According to r²SCAN+U, trigonal Mn2TeO6 [P-31m] has a cell volume V (9 atoms) of 93.78 Å³ and a volume per atom of 10.42 Å³. At the r²SCAN+U level, monoclinic GaNiZnO4 [C2/c] shows a volume of the unit cell (Z = 4) of 282.5 Å³. According to GGA-PBEsol, orthorhombic GaIn2BSb2P2 [Pmm2] has a cell volume V of 190.9 Å³, a number of atoms in the cell of 8 and a volume per atom of 23.86 Å³. According to optB88-vdW, cubic CdLa2Si [Fm-3m] has a unit cell volume (16 atoms) of 439.3 Å³. At the r²SCAN level, triclinic Ba3Te4O11 [P-1] shows a unit cell volume of 673.6 Å³ and a number of atoms in the cell of 36. At the HSE level, tetragonal GaInAg2Se4 [I-4] shows a cell volume of 466.9 Å³ and a number of formula units Z of 2. At the r²SCAN level, hexagonal InYCu [P63/mmc] shows a cell volume of 129.4 Å³ and a number of formula units Z of 2. According to GGA-PBE, Tm3Ni7B2 [R-3m] has a unit cell volume (hexagonal axes) of 470.5 Å³ and a number of atoms in the cell of 36. According to SevenNet-l3i5 (machine-learned potential), cubic PtRe3 [Pm-3m] has a unit-cell volume of 60.02 Å³ and a number of formula units Z of 1. At the r²SCAN level, tetragonal AuNb2 [I4/mmm] shows a volume of the unit cell of 105.8 Å³ and a number of atoms in the cell of 6. According to r²SCAN, LiMgRu4Si2 [P4/mmm] has a unit cell volume (8 atoms) of 100.6 Å³. At the r²SCAN+rVV10 level, orthorhombic Pb2Y3Ge3 [Cmcm] shows a unit cell volume of 775.4 Å³ and a number of formula units Z of 4. According to rev-vdW-DF2, HgPbSb2Te5 [P3m1] has a unit-cell volume of 287.6 Å³ and a number of formula units Z of 1. According to LAK, trigonal ordered Ga0.75Al0.25N [P3m1] has a cell volume of 91.54 Å³, a number of atoms in the cell of 8 and a volume per atom of 11.44 Å³. At the HSE level, trigonal Fe2MgO3 [P-3m1] shows a conventional cell volume (Z = 1) of 58.92 Å³ and a volume per atom of 9.820 Å³. According to r²SCAN, orthorhombic CuCo3Ti4 [Pmmm] (remark: doubtful) has a conventional cell volume of 109.0 Å³ and a number of atoms in the cell of 8.